DFT (r2SCAN) gives orthorhombic Cs2HBO2 (Cmc2_1) an energy above the hull (EAH) of 42 meV/atom, a cohesive energy of the solid of 4.27 eV/atom and a D_calc of 4.24 g/cm³. DFT (r2SCAN) predicts that monoclinic Sc8ZnGa2 (C2/m) has an elastic modulus c11 of 93.1 GPa, an elastic modulus c12 of 47.9 GPa, an elastic modulus c13 of 43.8 GPa, an elastic modulus c22 of 120 GPa, an elastic modulus c23 of 52.4 GPa and an elastic modulus c33 of 98.1 GPa. DFT (r2SCAN) gives the (101) surface plane of tetragonal LaAlGe (lanthanum aluminum germanide) (I4_1md) a specific surface energy of 1.1 J/m^2. DFT (r2SCAN) predicts that tetragonal Ag2InAlSe4 (I-4) has a shear modulus G of 15 GPa and an elastic modulus of 42 GPa.